DFT results

With PBEsol, we obtain for CsKBr2 (P-3m1, no. 164) a unit cell volume of 162.4 Å³ and a number of formula units Z of 1. Calculations on CeCoCu (Cmcm, no. 63) with r²SCAN yield a unit cell volume (12 atoms) of 196.9 Å³. With r2SCAN+rVV10, we obtain for BiGa3O6 (Pnma) a unit cell volume of 878.4 Å³ and a number of atoms in the cell of 80. Calculations on CaFe2O4-type BaDy2O4 with r²SCAN yield a unit cell volume (28 atoms) of 435.4 Å³ and a volume per atom of 15.55 Å³. With PBE, we obtain for AgAl3 (P2/c) a unit cell volume of 134.9 Å³ and a number of atoms in the cell of 8. Calculations on La4Ru2Cu (Cm, no. 8) with r²SCAN yield a unit cell volume of 764.4 Å³ and a number of formula units Z of 4. Calculations on Ag2Pt5 (I4/mmm, no. 139) with N12 yield a unit cell volume (Z = 2) of 218.7 Å³. With r²SCAN, we obtain for BaPdH2 (P4/mbm, no. 127) a unit cell volume of 130.2 Å³, a number of atoms in the cell of 8 and a volume per atom of 16.27 Å³. With HSE06, we obtain for YZn3Ni2 (Cmmm) a unit cell volume of 185.7 Å³ and a number of formula units Z of 2. With r²SCAN, we obtain for Hg2MoO4·H2O (Pbcn) a unit cell volume of 640.8 Å³, a number of atoms in the cell of 40 and a volume per atom of 16.02 Å³. With LDA, we obtain for CaZnGa3 (I-4m2, no. 119) a unit cell volume of 181.7 Å³, a number of atoms in the cell of 10 and a volume per atom of 18.17 Å³. Calculations on MnCu3 (Pm-3m, no. 221) with r²SCAN yield a unit cell volume (4 atoms) of 49.56 Å³ and a volume per atom of 12.39 Å³. Calculations on C7H7IO4 (P-1, no. 2) with HSE06+D3 yield a unit cell volume of 441.3 Å³ and a number of atoms in the cell of 38. Calculations on YMn2GeSi (I4mm, no. 107) with r²SCAN yield a unit cell volume of 174.0 Å³ and a number of atoms in the cell of 10. Calculations on calcium hydride (CaH2) (Fm-3m, no. 225) with BLYP+D3 yield a unit cell volume (12 atoms) of 157.8 Å³. With r²SCAN, we obtain for Al2Ti2TaNbO12 (Cm, no. 8) a unit cell volume of 372.6 Å³ and a number of atoms in the cell of 36. With r2SCAN+rVV10, we obtain for Sr2LaInS4 (P4/mmm, no. 123) a unit cell volume of 210.2 Å³ and a number of atoms in the cell of 8. Calculations on TiGa3 (Pm-3m, no. 221) with SCAN yield a unit cell volume of 61.10 Å³ and a number of formula units Z of 1. Calculations on Ta2AsP (Pmc21, no. 26) with mBEEF yield a unit cell volume of 130.9 Å³ and a number of atoms in the cell of 8. Calculations on Zr3NbTe8 (R-3m, no. 166) with BEEF-vdW yield a unit cell volume (hexagonal axes, 36 atoms) of 1155 Å³. With r²SCAN, we obtain for copper(I) tetracyanoborate (CuBC4N4) (P-43m, no. 215) a unit cell volume of 156.2 Å³, a number of atoms in the cell of 10 and a volume per atom of 15.62 Å³. With r2SCAN+D4, we obtain for C28H18N2O2 (P21/c) a unit cell volume (Z = 2) of 926.2 Å³. Calculations on NbWMoSi6 (Fmm2, no. 42) with PBEsol yield a unit cell volume of 492.9 Å³ and a number of atoms in the cell of 36. Calculations on delafossite silver aluminate (R-3m, no. 166) with PET-OMat-S+D3(BJ) (machine-learned potential) yield a unit cell volume (hexagonal axes, Z = 3) of 132.6 Å³. With optB86b-vdW, we obtain for Ba4Cu (R-3m, no. 166) a unit cell volume (hexagonal axes, 30 atoms) of 1474 Å³. With PBEsol, we obtain for SrGeTeO6 (P312, no. 149) a unit cell volume (9 atoms) of 121.5 Å³. Calculations on PtNiCuAl (Pmmm) with LDA yield a unit cell volume (4 atoms) of 48.44 Å³. With PBE, we obtain for LiSrSb (P-62m) a unit cell volume of 257.3 Å³ and a number of atoms in the cell of 9. With SevenNet-0 (machine-learned potential), we obtain for NbSi7C8 (P3m1) a unit cell volume (Z = 1) of 174.8 Å³ and a volume per atom of 10.93 Å³. Calculations on CaAuP (P63/mmc, no. 194) with SevenNet-l3i5 (machine-learned potential) yield a unit cell volume of 128.1 Å³ and a number of formula units Z of 2. Calculations on Ga7N3Sb3As (P1) with r²SCAN yield a unit cell volume (Z = 1) of 264.9 Å³. With PBEsol, we obtain for Hg5BeSe5Te (Pmm2, no. 25) a unit cell volume (12 atoms) of 332.1 Å³.